- Ca3O7Ru2 (Cmc2_1, No. 36), at 600 K: r²SCAN cubic forces at classical thermal displacements percent of harmonic 24, four phonon percent of heat carrying phonons scattering 13, tunnelling percent of conductivity 26
- Au3Cs3P2 (R-3m, No. 166): MACE-MPA-0 (machine-learned potential) (remark: without LO-TO splitting) highest zone-center phonon 300 cm⁻¹
- Zr2FeSi2 (Immm): r²SCAN mean Bader charge (Zr) 1.42 e, mean Bader charge (Fe) -0.44 e, mean Bader charge (Si) -1.20 e
- PtGe13Si17P (Pm): r²SCAN mean Bader basin volume (Pt) 28.6 Å³, mean Bader basin volume (Ge) 22.5 Å³, mean Bader basin volume (Si) 19.1 Å³, mean Bader basin volume (P) 23.8 Å³
- hexagonal Gd2O2S (P-3m1, No. 164), at 600 K: r²SCAN frequency below which heat is carried (50%) 67 cm-1, frequency below which heat is carried (90%) 145 cm-1
- CrO8P2Sb (P2_1/m, No. 11): r2SCAN+U nearest neighbours (P–O) 1.48 Å, nearest neighbours (Cr–O) 1.93 Å, nearest neighbours (Sb–O) 2.01 Å
- Na4MoO2N2 (P-1), (011) surface, ending in Na over Na and N: r²SCAN surface energy 0.5 J/m²
- Ge4Ru2Sm3 (C2/m, No. 12): r²SCAN mean Bader charge (Sm) 1.50 e, mean Bader charge (Ru) -0.80 e, mean Bader charge (Ge) -0.73 e
- β-MgMoO4 (C2/m, No. 12): r2SCAN+rVV10 formation energy -2.5 eV per atom; vs measured: formation enthalpy = -1400.1 kJ/mol (298 K)
- Ca6Se8Zr (Fm-3m, No. 225), -1.2% biaxial strain in the (111) plane: r²SCAN volume 27 Å³ per atom
- InLa2Ni4Sb3 (P-4m2, No. 115): r²SCAN unscreened plasma energy of free electrons 3.98 eV, least unscreened plasma energy over polarisations 3.31 eV, lowest plasmon 14.51 eV, sunlight absorbed by an opaque piece 49 %, daylight through a 10 nm film 33 %, width of hyperbolic range 0.00 eV
- YGeNO2 (Imma): HSE06+BSE refractive index at 589 nm with excitons 2.404
- Ba2MnO6Ti (R-3m, No. 166), at 600 K: r2SCAN+U median free path (heat carriers) 21 nm, median speed (heat carriers) 3.1 km/s, median lifetime (heat carriers) 6.5 ps
- bixbyite In2O3 (Ia-3), C on O's site next to a vacancy of O: PBE0 (remark: the host may rearrange around C_O–v_O(+4)) binding energy (positive if they attract) (C_O(+2) + v_O(+2) → C_O–v_O(+4)) -0.12 eV
- Br2FFeTl (P4/mmm, No. 123): r2SCAN+U shifted to the HSE06 gap calculated onset above band gap 1.02 eV, onset of direct absorption at 10 per μm 4.16 eV, direct absorption at 589 nm 0.00 per μm, efficiency of an ideal solar cell 0.5 μm thick by direct absorption 1.6 %
- Cs3Hg2MnCl9 (R-3m): r2SCAN+U+rVV10 Curie Weiss temperature -2.6 K
- Ag2AsCuO4 (P1, No. 1): HSE calculated least direct gap 1.69 eV, calculated band gap with spin-orbit coupling 1.08 eV
- Rh8Sb2Sn (Immm, No. 71): r²SCAN resistivity times mean free path along worst axis 26.6 ×10⁻¹⁶ Ω m²
- PtSi3As2 (P1): r²SCAN strongest Raman line 314 cm-1, strongest Raman line percent of area 15, strongest Raman line efficiency 8700 ×10⁻⁹ per cm per sr, total Raman efficiency 59000 ×10⁻⁹ per cm per sr, mean electronic permittivity 18.81
- Pt3ScTi2 (P2/m, No. 10): r²SCAN states at the Fermi level 0.58 per eV per atom
- C16H16BrNO (P2_1, No. 4): r2SCAN+rVV10 electron density of states mass 6.6 m_e, effective density of conduction states at 300 K 4.2e+20 per cm³, distance to the next conduction band 0.00 eV, hole mass 4.3 m_e, hole density of states mass 6.0 m_e, effective density of valence states at 300 K 3.7e+20 per cm³
- AsBi2SeY4 (P2/m, No. 10): r2SCAN+rVV10 mean interband ε2 from 800 to 2500 nm 3.9
- Br4LiPbRb (P2_1/m, No. 11): r2SCAN with spin–orbit coupling valence spin splitting 0.00 meV, valence spin splitting coefficient α 0.00 eV Å, conduction spin splitting 0.00 meV, conduction spin splitting coefficient α 0.00 eV Å
- amorphous Si72Ca18B10 oxynitride with 67% N: r²SCAN (remark: a learned potential made the glass) static dielectric constant 8.904